{"formula": "Pd2LuGe", "sg": "Pnma", "xc": "r2SCAN meta-GGA", "cell volume V [Å³]": 281.6, "number of formula units Z": 4}
{"formula": "Zr2N", "sg": "P-3m1", "xc": "r2SCAN meta-GGA", "conventional cell volume [Å³]": 49.08, "number of atoms in the cell": 3}
{"formula": "C12H12N2Se2", "sg": "P-1", "xc": "PET-MAD-S 1.6+D3(BJ) (machine-learned potential)", "volume of the unit cell (Z = 1) [Å³]": 298.9}
{"formula": "Co9Cu2O11", "sg": "C2/m", "xc": "r2SCAN+U", "unit cell volume [Å³]": 429.4, "number of atoms in the cell": 44}
{"formula": "LaBa2SbO6", "sg": "Fm-3m", "xc": "MACE-MPA-0 (machine-learned potential)", "unit cell volume [Å³]": 667.7, "number of formula units Z": 4}
{"formula": "CsRu2P2", "sg": "Amm2", "xc": "r2SCAN+rVV10", "volume of the conventional unit cell (10 atoms) [Å³]": 239.1}
{"formula": "SnPt2Rh", "sg": "P4/mmm", "xc": "HSE06 hybrid DFT", "volume of the unit cell [Å³]": 62.65, "number of atoms in the cell": 4}
{"formula": "OsV3", "sg": "Pm-3n", "xc": "DFT (PBE)", "unit cell volume [Å³]": 109.4, "number of formula units Z": 2}